Calculated properties

According to r2SCAN+rVV10, C13H10BrNO (#2) has an electron mass (at 5° from [011]) of 3.3 m_e, an electron mass (at 4° from the normal to the bc plane) of 4.4 m_e and an electron mass (at 14° from b) of 25 m_e.

According to r²SCAN, intermetallic La2PtAu2 (#12) has a mean Bader charge (La) of 1.60 e, a mean Bader charge (Pt) of -1.12 e and a mean Bader charge (Au) of -1.04 e.

At the r²SCAN level, Zn9In3Ga2 (Immm) shows an absorption of a small sphere in water (400 to 700 nm) of 4.0 μm²/μm³ and an absorption of a small sphere in water (700 to 1350 nm) of 0.89 μm²/μm³.

According to an optimally tuned hybrid with spin-orbit coupling, ordered AlAs0.5P0.5 (#115) has a calculated band gap of 2.17 eV.

According to r2SCAN's bands fitted to HSE06's (with spin-orbit coupling), silver magnesium gallium telluride (AgMgGaTe3) (#8) has a band gap of the bands used, in HSE06 with spin-orbit coupling of 0.97 eV.

According to r²SCAN, CrFeNi2 (P4/mmm) has a site moments (Cr) of 2.83 μB, a site moments (Fe) of -2.89 μB and a site moments (Ni) of -0.09 μB.

At the r²SCAN level, interstitial Zn (Zn_i) in glassy InGaZnO4 (averaged over sites, EF − Ev = 0, μ(Zn) = E(hcp Zn) per atom) (remark: the same calculation in HSE06 failed its lab check; a learned potential made the glass; only 1 of 6 sites gave a value) shows a formation energy (charge 0) of 0.37 eV.

According to r²SCAN, ruthenium aluminum silicide (Ru5AlSi4) (#123) has a field gradient Vzz (Al) of 0.56 ×10²¹ V/m², a field gradient's asymmetry (Al) of 0.00, a quadrupole coupling size (Al) of 2.00 MHz and a highest NQR line (Al) of 0.600 MHz.